Computed values

compound	symmetry	system	method	result
Al1 Pd4 Y1 Zn2	R-3m	-	r²SCAN	wavelength at the reflectance minimum 400 nm; reflectivity at the dip 35 %
bismuth metaphosphate (BiP3O9)	P2_1/c	at 300 K	r²SCAN	κL 1.5 W/m·K; kL (no isotope scattering) 1.5 W/m·K; lattice thermal conductivity including grain-boundary scattering (100 nm grains) 1.2 W/m·K; thermal diffusivity α (lattice only) 0.74 mm²/s; isochoric volumetric heat capacity 2.01 MJ/(m³ K)